{"formula": "LaIr4Ga", "sg": "No. 191", "xc": "r²SCAN", "electric field gradient Vzz at Ga [×10²¹ V/m²]": -11.1, "EFG asymmetry (Ga)": 0.00, "Ga NQCC (absolute value) [MHz]": 46.0, "highest nuclear quadrupole resonance frequency of gallium [MHz]": 23.0}
{"formula": "MgCo4Al8", "sg": "No. 139", "xc": "r²SCAN", "electric field gradient Vzz at Mg [×10²¹ V/m²]": 0.53, "EFG asymmetry (Mg)": 0.05, "Mg NQCC (absolute value) [MHz]": 2.53, "highest nuclear quadrupole resonance frequency of magnesium [MHz]": 0.758, "electric field gradient Vzz at Co [×10²¹ V/m²]": 5.58, "EFG asymmetry (Co)": 0.82}
{"formula": "ScRhPtGa", "sg": "No. 119", "xc": "r²SCAN", "electric field gradient Vzz at Ga [×10²¹ V/m²]": -0.37, "EFG asymmetry (Ga)": 0.00, "Ga NQCC (absolute value) [MHz]": 1.54, "highest nuclear quadrupole resonance frequency of gallium [MHz]": 0.770}
{"formula": "RhPd2Zn3Ga3", "sg": "No. 189", "xc": "r²SCAN", "electric field gradient Vzz at Rh [×10²¹ V/m²]": 3.06, "EFG asymmetry (Rh)": 0.00, "electric field gradient Vzz at Pd [×10²¹ V/m²]": -2.48, "EFG asymmetry (Pd)": 0.00, "Pd NQCC (absolute value) [MHz]": 39.6, "highest nuclear quadrupole resonance frequency of palladium [MHz]": 11.9}
{"formula": "CmO(OH)", "sg": "P21/m", "xc": "r²SCAN", "electric field gradient Vzz at H [×10²¹ V/m²]": 4.52, "EFG asymmetry (H)": 0.00, "H NQCC (absolute value) [MHz]": 0.312, "highest nuclear quadrupole resonance frequency of hydrogen [MHz]": 0.234}
{"formula": "AgZn2AlSe4", "sg": "No. 121", "xc": "r²SCAN", "electric field gradient Vzz at Al [×10²¹ V/m²]": -0.65, "EFG asymmetry (Al)": 0.00, "Al NQCC (absolute value) [MHz]": 2.32, "highest nuclear quadrupole resonance frequency of aluminum [MHz]": 0.696, "electric field gradient Vzz at Se [×10²¹ V/m²]": -10.2, "EFG asymmetry (Se)": 0.28}
{"formula": "nickel carbide", "sg": "No. 182", "xc": "r²SCAN", "electric field gradient Vzz at Ni [×10²¹ V/m²]": 3.90, "EFG asymmetry (Ni)": 0.39, "Ni NQCC (absolute value) [MHz]": 15.3, "highest nuclear quadrupole resonance frequency of nickel [MHz]": 7.84, "electric field gradient Vzz at C [×10²¹ V/m²]": 0.21, "EFG asymmetry (C)": 0.00}
{"formula": "RbCe2Br8", "sg": "P-1", "xc": "r²SCAN+U", "electric field gradient Vzz at Rb [×10²¹ V/m²]": -2.91, "EFG asymmetry (Rb)": 0.80, "Rb NQCC (absolute value) [MHz]": 9.41, "highest nuclear quadrupole resonance frequency of rubidium [MHz]": 5.18}
{"formula": "demicheleite-(Cl) (BiSCl)", "sg": "Pnma", "xc": "r²SCAN+rVV10", "electric field gradient Vzz at Bi [×10²¹ V/m²]": -36.1, "EFG asymmetry (Bi)": 0.35, "Bi NQCC (absolute value) [MHz]": 369, "highest nuclear quadrupole resonance frequency of bismuth [MHz]": 60.8, "electric field gradient Vzz at S [×10²¹ V/m²]": -4.25, "EFG asymmetry (S)": 0.73}
{"formula": "TiTa6W2", "sg": "C2/m", "xc": "r²SCAN", "electric field gradient Vzz at Ti [×10²¹ V/m²]": -1.88, "EFG asymmetry (Ti)": 0.49, "Ti NQCC (absolute value) [MHz]": 11.3, "highest nuclear quadrupole resonance frequency of titanium [MHz]": 2.35, "electric field gradient Vzz at W [×10²¹ V/m²]": 5.22, "EFG asymmetry (W)": 0.88}
{"formula": "Cs3Pu3SbSe8", "sg": "R-3m", "xc": "r²SCAN+rVV10", "electric field gradient Vzz at Cs [×10²¹ V/m²]": -12.3, "EFG asymmetry (Cs)": 0.47, "Cs NQCC (absolute value) [MHz]": 1.02, "highest nuclear quadrupole resonance frequency of cesium [MHz]": 0.213, "electric field gradient Vzz at Sb [×10²¹ V/m²]": -3.88, "EFG asymmetry (Sb)": 0.00}
{"formula": "Y4Cu2AuSb8", "sg": "No. 121", "xc": "r²SCAN", "electric field gradient Vzz at Y [×10²¹ V/m²]": -0.87, "EFG asymmetry (Y)": 0.45, "electric field gradient Vzz at Cu [×10²¹ V/m²]": -1.11, "EFG asymmetry (Cu)": 0.33, "Cu NQCC (absolute value) [MHz]": 5.92, "highest nuclear quadrupole resonance frequency of copper [MHz]": 3.02}
{"formula": "Ca4RuN4", "sg": "No. 2", "xc": "r²SCAN", "electric field gradient Vzz at Ru [×10²¹ V/m²]": 21.9, "EFG asymmetry (Ru)": 0.23, "Ru NQCC (absolute value) [MHz]": 243, "highest nuclear quadrupole resonance frequency of ruthenium [MHz]": 72.2}
{"formula": "CuF2", "sg": "Pnma", "xc": "r²SCAN+U", "electric field gradient Vzz at Cu [×10²¹ V/m²]": 26.1, "EFG asymmetry (Cu)": 0.23, "Cu NQCC (absolute value) [MHz]": 139, "highest nuclear quadrupole resonance frequency of copper [MHz]": 69.9}
{"formula": "YBiS3", "sg": "No. 11", "xc": "r²SCAN+rVV10", "electric field gradient Vzz at Y [×10²¹ V/m²]": 3.14, "EFG asymmetry (Y)": 0.09, "electric field gradient Vzz at Bi [×10²¹ V/m²]": -10.8, "EFG asymmetry (Bi)": 0.42, "Bi NQCC (absolute value) [MHz]": 110, "highest nuclear quadrupole resonance frequency of bismuth [MHz]": 18.1}
{"formula": "Ag3B6O10I", "sg": "Pnma", "xc": "r²SCAN", "electric field gradient Vzz at I [×10²¹ V/m²]": 44.5, "EFG asymmetry (I)": 0.15, "I NQCC (absolute value) [MHz]": 740, "highest nuclear quadrupole resonance frequency of iodine [MHz]": 221}